Computed values

Within r2SCAN meta-GGA, CaIn₄Pd₂Sr in No. 38 is found to have a cell volume of 378.4 Å³ and a number of formula units Z of 2.

stannite-type Cu₂GeS₄Zn was studied in r2SCAN meta-GGA, where its conventional cell volume equals 296.6 Å³ and its number of atoms in the cell equals 16.